Simulation summary

With r2SCAN+rVV10, we obtain for NbIr (101) on a SnSe (100) (Pnma) substrate a smallest cross-interface atomic separation of 2.64 Å and an interface dipole (ID) of 0.47 eV. Calculations on Sn5C4O (space group R-3m) with HSE06 yield an average volume per atom of 13.8 Å^3/atom. With r2SCAN+rVV10, we obtain for La6TeBr8 (space group R-3) an unscreened intraband plasma energy of 2.71 eV, a minimum unscreened plasma energy over polarizations of 0.24 eV, a lowest volume plasmon energy Ep of 3.06 eV, an optical transparency window width ΔE above the plasmon of 0.00 eV, a localised surface plasmon Q factor (−ε1/ε2) for 633 nm light of 0.22 and a solar absorptance αs (opaque) of 52 %. Calculations on n-type conduction in C2H2N8O3Pb (space group C2/c) with r2SCAN with spin–orbit coupling yield a thermoelectric power at 300 K and a carrier density of 1e+18 cm⁻³ of -654 μV K⁻¹, a thermoelectric power at 300 K and a carrier density of 1e+19 cm⁻³ of -456 μV K⁻¹, a thermoelectric power at 300 K and a carrier density of 1e+20 cm⁻³ of -261 μV K⁻¹ and a thermoelectric power at 300 K and a carrier density of 1e+21 cm⁻³ of -86 μV K⁻¹. With r²SCAN, we obtain for SnZnRu2Sc4 (space group R-3m) a real relative permittivity (n² − k²) at 633 nm of 6.3 and an imaginary permittivity ε″ at 633 nm of 14. Calculations on FeHf2Sb (space group P21/m) with r²SCAN yield a ρλ product along the least favorable axis of 51.4 ×10⁻¹⁶ Ω m². With r2SCAN+U, we obtain for Pu2LiNaBr8 (space group P2/m) a mean net atomic charge of Na from Bader analysis of 0.88 e, a mean net atomic charge of Li from Bader analysis of 0.92 e, a mean net atomic charge of Pu from Bader analysis of 1.96 e and a mean net atomic charge of Br from Bader analysis of -0.72 e. Calculations on MgBa2SeO6 (space group Fm-3m) with QSGW yield a calculated smallest valence-to-conduction band gap at the same k-point of 3.994 eV and a 50th-percentile optical transition energy of 12.88 eV.